{"formula": "VSn2O6", "sg": "C2/m", "xc": "GAM", "formation energy [eV per atom]": -1.56}
{"formula": "Fe8Si", "sg": "I4/mmm", "xc": "PBEsol", "remark": "doubtful", "formation energy [eV per atom]": -0.11}
{"formula": "Sr3Pd3Ga2Sn", "sg": "Ima2", "xc": "r2SCAN", "formation energy [eV per atom]": -0.67}
{"formula": "Li3PdGa2Al3", "sg": "P-62m", "xc": "PBEsol", "formation energy [eV per atom]": -0.41}
{"formula": "WP", "sg": "P-6m2", "xc": "r2SCAN", "formation energy [eV per atom]": -0.43}
{"formula": "AgCuIn2Sn2S8", "sg": "Imm2", "xc": "r2SCAN", "formation energy [eV per atom]": -0.57}
{"formula": "RbKSe3", "sg": "Cmc21", "xc": "r2SCAN+rVV10", "formation energy [eV per atom]": -0.96}
{"formula": "Cu3Au2", "sg": "I4/mmm", "xc": "r2SCAN", "formation energy [eV per atom]": -0.02}
{"formula": "MgNiAl3", "sg": "P21/m", "xc": "r2SCAN", "formation energy [eV per atom]": -0.30}
{"formula": "HfNb", "sg": "P4/nmm", "xc": "r2SCAN", "formation energy [eV per atom]": 0.05}
{"formula": "AlPSiS", "sg": "P3m1", "xc": "MACE-MPA-0+D3(BJ) (machine-learned potential)", "formation energy [eV per atom]": -0.54}
{"formula": "Zr4ZnC2S", "sg": "P-6m2", "xc": "r2SCAN", "formation energy [eV per atom]": -1.06}